First-principles data

| formula | space group | method | volume [Å³/atom] |
|---|---|---|---|
| MnCrS2 | C2/m | DFT (r2SCAN) | 17 |